Task: estimate the r2SCAN meta-GGA result for HfFe6Zn6 [Immm].
Answer: cell volume (26 atoms) 352.0 Å³

Q: What does DFT (PBE) give for Ag2AlGaS4 [I-4]?
A: The volume of the conventional unit cell is 349.7 Å³ and the number of formula units Z is 2.

Q: What does r2SCAN meta-GGA give for Nb2Ni8TlBi2 [I4/mmm]?
A: The cell volume (Z = 2) is 432.1 Å³.

Q: What does TM give for LaAuAs [P6_3/mmc]?
A: The unit cell volume is 139.0 Å³ and the number of formula units Z is 2.

Q: What does r2SCAN+rVV10 give for TeSeO4 [Cmc2_1]?
A: The conventional cell volume is 367.9 Å³, the number of formula units Z is 4 and the volume per atom is 15.33 Å³.

Q: What does PET-OMat-S (machine-learned potential) give for SiO2 [Pbca]?
A: The cell volume is 199.2 Å³ and the number of atoms in the cell is 24.

Q: What does r2SCAN meta-GGA give for KH2P [P2_1/m]?
A: The unit cell volume is 162.0 Å³ and the number of atoms in the cell is 8.

Q: What does DFT (PBE) give for NbWCo6 [P-6m2]?
A: The cell volume (8 atoms) is 93.91 Å³.

Q: What does r2SCAN meta-GGA give for Cd4SnS2Se3 [R-3m]?
A: The unit cell volume (hexagonal axes) is 682.3 Å³ and the number of atoms in the cell is 30.

Q: What does PET-OMat-S+D3(BJ) (machine-learned potential) give for In3Al3SbP5 [Cm]?
A: The unit cell volume (24 atoms) is 577.6 Å³.

Task: estimate the rVV10+SOC result for fluorite-type PtAl2 [Fm-3m].
Answer: unit cell volume (Z = 4) 213.2 Å³ and volume per atom 17.77 Å³

Q: What does WC give for Ni6HfGe4 [P-6m2]?
A: The volume of the unit cell is 143.1 Å³ and the number of atoms in the cell is 11.

Task: estimate the DFT (PBE) result for CrMnGaC [R3m].
Answer: cell volume V (hexagonal axes, Z = 3) 134.3 Å³ and volume per atom 11.19 Å³

Q: What does HSE06 hybrid DFT give for PdPtSe2 [R-3m]?
A: The cell volume V (hexagonal axes, Z = 3) is 261.2 Å³.

Q: What does SevenNet-0 (machine-learned potential) give for CaYB2Se6 [R-3]?
A: The volume of the unit cell (hexagonal axes) is 807.1 Å³ and the number of atoms in the cell is 30.

Q: What does r2SCAN meta-GGA give for Gd3InN [Pm-3m]?
A: The unit cell volume (5 atoms) is 115.9 Å³.

Task: estimate the mBEEF result for Mg3ZnSe4 [R-3m].
Answer: cell volume V (hexagonal axes) 479.9 Å³, number of formula units Z 3 and volume per atom 19.99 Å³

Q: What does PET-MAD-S 1.6 (machine-learned potential) give for CsNaMg2As2 [P4mm]?
A: The cell volume (6 atoms) is 173.0 Å³ and the volume per atom is 28.83 Å³.

Q: What does EAM (force field) give for NiCu [C2/m]?
A: The conventional cell volume (12 atoms) is 136.1 Å³.

Q: What does r2SCAN meta-GGA give for LiTi2V2O6 [C2/m]?
A: The unit cell volume (22 atoms) is 213.4 Å³ and the volume per atom is 9.700 Å³.

Task: estimate the DFT (PBEsol) result for YLuAu6 [Pmm2].
Answer: unit cell volume 150.5 Å³, number of atoms in the cell 8 and volume per atom 18.82 Å³

Task: estimate the r2SCAN meta-GGA result for Y4P2O3 [P-6m2].
Answer: cell volume (9 atoms) 164.9 Å³ and volume per atom 18.33 Å³

Q: What does r2SCAN+D3 give for zinc-blende CdTe [F-43m]?
A: The volume of the unit cell (8 atoms) is 277.3 Å³ and the volume per atom is 34.66 Å³.

Q: What does DFT (PBEsol) give for Sc2RhPd [P4/mmm]?
A: The unit cell volume is 67.15 Å³, the number of atoms in the cell is 4 and the volume per atom is 16.79 Å³.